Simulation summary

Q: What does r²SCAN give for Cd₃Zn₅S₆Te₂ (P3m1)?
A: The cell volume is 382.5 Å³, the number of atoms in the cell is 16 and the volume per atom is 23.90 Å³.

Task: estimate the MACE-MPA-0+D3(BJ) (machine-learned potential) result for CsRbCaH4 (Cmcm).
Answer: cell volume 597.6 Å³ and number of formula units Z 4

Task: estimate the GGA-PBEsol result for CaMo₂C₃ (P6₃/mmc).
Answer: cell volume 136.8 Å³, number of formula units Z 2 and volume per atom 11.40 Å³

Q: What does GGA-PBE give for CsPbClI₂ (Pmmm)?
A: The cell volume (Z = 1) is 228.1 Å³.

Q: What does GGA-PBE give for HfZrSiO₆ (P3m1)?
A: The cell volume (9 atoms) is 90.97 Å³.

Task: estimate the B3LYP result for LaAgSb₂ (P4/nmm).
Answer: cell volume (8 atoms) 225.8 Å³ and volume per atom 28.23 Å³

Q: What does r²SCAN give for CaIr₂O₆ (P-31m) (remark: doubtful)?
A: The cell volume is 115.8 Å³ and the number of atoms in the cell is 9.

Task: estimate the RPBE result for beta-PdZn (P4/mmm).
Answer: cell volume (Z = 1) 29.65 Å³